DFT results

Crystal & Symmetry & System & Functional & Remark & Result \\
\hline
KNaFeO₃ & C2/c & - & r2SCAN+U & - & calculated band gap 1.2 eV \\
BaBi₂F₈ & C2/m & n-type conduction & HSE06+SOC & - & highest power factor over relaxation time (300 K) 12 ×10¹⁰ W/(m K² s); highest power factor over relaxation time (600 K) 19 ×10¹⁰ W/(m K² s); highest power factor over relaxation time (900 K) 23 ×10¹⁰ W/(m K² s) \\
(H3O)Cr(H5O2)F5·2H2O & Pc & - & r2SCAN+U+rVV10 & - & formation energy -1.6 eV/atom \\
Ni₆In₂C & Fm3̄m & - & HSE & - & volume 12 Å³/atom \\
VPd₉Bi₂ & P4/mmm & - & r²SCAN & - & mean Bader basin volume (V) 10.5 Å³; mean Bader basin volume (Pd) 16.5 Å³; mean Bader basin volume (Bi) 18.7 Å³ \\
In₃Te₃I & Pnma & - & r2SCAN+rVV10 & - & band centre from the valence band top (filled shells, Te 5p) -2.09 eV; electrons per atom (filled shells, I 5p) 5.3; band centre from the valence band top (filled shells, I 5p) -1.58 eV \\
SrHf15O31 & P1 & - & r²SCAN & - & mean Bader basin volume (Sr) 15.9 Å³; mean Bader basin volume (Hf) 10.1 Å³; mean Bader basin volume (O) 12.8 Å³ \\
Ba₂CuF₆ & I4/mmm & - & r²SCAN & - & calculated band gap 0.7 eV \\
C₁₄H₈BrFe₂NO₆S₂ & P1̄ & - & r2SCAN+rVV10 & - & volume 13 Å³/atom \\
Y₆GaTe₅ & C2/m & - & HSE & - & density of states within about 0.4 eV of the Fermi level 0.366 states/eV per atom \\
GaGeO₂(AsO₄) & C2 & - & r2SCAN+rVV10 & - & electron effective mass 0.45 m_e \\
Sc₂NiPt & P4/mmm & - & r²SCAN & - & absorption of a small sphere in water (400 to 700 nm) 24 μm²/μm³; absorption of a small sphere in water (700 to 1350 nm) 8.2 μm²/μm³ \\
Sc6Ga2C & P4/mmm & - & r²SCAN & - & magnetisation 0.12 T; spin polarisation at Fermi level 66 % \\
Fe₄CoAl & P4/mmm & - & r²SCAN & - & quadrupole coupling size (Al) 1.44 MHz; highest NQR line (Al) 0.432 MHz \\
TaNbW₃ & I4mm & - & r²SCAN & - & lattice constant a 3.210 Å; lattice constant c 16.12 Å; density 16.50 g/cm³; mean distance to the nearest neighbour 2.761 Å \\
AgGaGeS₄ & I4̄ & - & PET-OMAD-S (machine-learned potential) & - & shear modulus (Hill average) 20.16 GPa; Young's modulus (Hill average) 51.61 GPa; elastic constant C11 55.58 GPa; elastic constant C12 22.30 GPa; elastic constant C13 35.11 GPa; elastic constant C33 61.06 GPa \\
HoNi₂B₂C & I4/mmm & - & r²SCAN & - & states at the Fermi level 0.54 per eV per atom \\
Ti₁₅VO₂₄ & P1 & - & HSE & - & sizes of the largest moments within atomic spheres (V) 2.07 μB; sizes of the largest moments within atomic spheres (Ti) 0.69 μB \\
PtTeI2 & P21/m & - & rVV10 & - & volume 33 Å³/atom \\
TbCuAs₂ & P4/nmm & - & r²SCAN & - & mean Bader charge (Tb) 1.65 e; mean Bader charge (Cu) 0.11 e; mean Bader charge (As) -0.88 e \\
MoCoRh₅Ga & Pmmm & - & r²SCAN & - & density of states within about 0.4 eV of the Fermi level 0.750 states/eV per atom; highest zone-centre vibration of the computed cell 251.9 cm⁻¹; energy of mixing from MoRh6Ga and MoCo6Ga in the P4/mmm structure 9.267 meV/atom \\
Na₂NiSnF₈ & Cmmm & - & r2SCAN+U & - & energy above hull 75 meV/atom; density 3.86 g/cm³; formation energy with spin-orbit coupling -2.715 eV/atom \\
SiSn & P4₁22 & - & B1WC & - & volume 26 Å³/atom \\
Bi2Mo3O12 & P21/c & Pb on Bi's site, site 4e at 0.09 0.13 0.42 & r2SCAN with HSE06 band edges & further charges may be stable & emission width at 300 K (electron capture at charge 0) 0.50 eV \\